Task: estimate the r2SCAN result for the tetragonal LaMn2Si2B (001) surface (space group P4/mmm) (terminated by Si over Mn2B).
Answer: work function φ 4.69 eV

Q: What does PBEsol give for the hexagonal CaAgBi (10-10) surface (space group P6_3mc) (8.3 Å thick layer)?
A: The work function φ is 4.21 eV.

Task: estimate the PBEsol result for the tetragonal MgCu2Si2 (101) surface (space group I4/mmm).
Answer: work function φ 3.74 eV

Q: What does r2SCAN give for the tetragonal SrPtIn6 (100) surface (space group P4/mmm) (terminated by Sr (out of SrPtIn2) over 4 In)?
A: The work function φ is 2.25 eV.